formula	symmetry	case	theory	remark	result	observed
Hf6CoP2	P-62m, no. 189	-	r2SCAN meta-GGA	-	density of states at the Fermi level with spin-orbit coupling 0.59 per eV per atom; E_coh with spin-orbit coupling 6.08 eV/atom	-
Sm2CoPdO6	P21/c	-	r²SCAN+U	-	Sm 5d electron count per atom (filled states) 1.2; occupied Sm 5d band center relative to the valence band maximum -3.51 eV; Co 3d electron count per atom (filled states) 7.1; occupied Co 3d band center relative to the valence band maximum -2.89 eV; Pd 4d electron count per atom (filled states) 7.9; occupied Pd 4d band center relative to the valence band maximum -3.93 eV	-
V2WIr3	P4/mmm	193Ir Mössbauer spectrum	r2SCAN meta-GGA	-	⟨δ⟩ relative to Ir metal 1.13 mm/s	-
ZrGeTeSe3	Cmc21	-	r²SCAN+rVV10	-	magnitude of the Ge quadrupole coupling constant 63.0 MHz; highest-frequency Ge NQR line 10.5 MHz; V_zz at the Te nucleus 81.6 ×10²¹ V/m²; η_Q(Te) 0.02	-
CoGaSn	I4/mmm, no. 139	-	r2SCAN meta-GGA	-	nearest-neighbour Co–Ga distance 2.40 Å; nearest-neighbour Co–Sn distance 2.59 Å	-
YCoC	P42/mmc, no. 131	-	r2SCAN meta-GGA	-	theoretical band gap E_g 0.00 eV	band gap 0 eV (a metal, no gap)
CdPb3S3Se	R3m	-	r²SCAN+rVV10	-	V/N 32.1 A^3/atom	-
ZnSe	-	-	r²SCAN+D4	-	highest phonon frequency as q → 0 including the nonanalytic term 252 cm⁻¹; ν_LO(Γ) 252 cm⁻¹	zone-centre LO phonon 32 meV
Fe4CoGa2	R-3m	-	PET-OMat-S (machine-learned potential)	-	Hill shear modulus 66.40 GPa; Young's modulus (Voigt–Reuss–Hill average) 172.6 GPa; second-order elastic constant C11 264.2 GPa; second-order elastic constant C12 84.34 GPa; second-order elastic constant C13 74.79 GPa; second-order elastic constant C33 297.4 GPa	-
TiMo3C2N2	P3m1, no. 156	neutral Mo vacancy (site 1 of 3), 32-atom supercell, referenced to the pure elements	r2SCAN meta-GGA	doubtful: the cell isn't fully relaxed	formation enthalpy 5.57 eV	-
Sr2NbN3	C2/c, no. 15	Nb-site vanadium	HSE06 hybrid DFT	-	transition level (+4/+3) above E_v 0.16 eV; transition level (+4/+3) below E_c 3.20 eV; transition level (+3/0) above E_v 0.23 eV; transition level (+3/0) below E_c 3.13 eV; acceptor level (0/−1) above E_v 2.89 eV; acceptor level (0/−1) below E_c 0.47 eV	-
CuCrSbO6	P42nm, no. 102	temperature: 600 K	r²SCAN+U	-	median mean free path Λ of thermal energy carriers 18 nm; median group speed of heat-conducting phonon modes 3.8 km/s; median phonon lifetime (heat-carrying modes) 4.2 ps	-
Sr4P2Te	Fd-3m, no. 227	-	r²SCAN+rVV10	-	V_zz at the Sr nucleus -1.84 ×10²¹ V/m²; η_Q(Sr) 0.00; magnitude of the Sr quadrupole coupling constant 13.6 MHz; highest-frequency Sr NQR line 2.26 MHz; V_zz at the P nucleus -1.49 ×10²¹ V/m²; η_Q(P) 0.00	-
ScGe	Cmcm, no. 63	-	r2SCAN meta-GGA	-	bulk modulus K 97 GPa	-
Pt3In2Sb	Cmcm, no. 63	-	r2SCAN meta-GGA	-	V_zz at the In nucleus 7.72 ×10²¹ V/m²; η_Q(In) 0.83; magnitude of the In quadrupole coupling constant 144 MHz; highest-frequency In NQR line 22.6 MHz; V_zz at the Sb nucleus 3.24 ×10²¹ V/m²; η_Q(Sb) 0.10	-
K4U3TiN8	C2	-	r2SCAN meta-GGA	-	energy separation to the next valence band of the same spin 0.00 eV	-